First-principles data

Within DFT (PBE), cubic AsCs2CuI6 (space group #225) is found to have a unit cell volume of 1565 Å³ and a number of formula units Z of 4. Within r2SCAN meta-GGA, CsBa2GeO4F (space group I4/mcm) is found to have a cell volume V (Z = 4) of 655.6 Å³.